First-principles data

| Crystal | Space group | Functional | Remark | Alloy formation enthalpy from the R3̄m parent compounds CuAlO₂ and AgAlO₂ [meV/atom] |
|---|---|---|---|---|
| copper silver aluminum oxide (CuAgAl₂O₄) | P2/m | MS0 | doubtful: it includes the strain energy of another functional's geometry | 14.28 |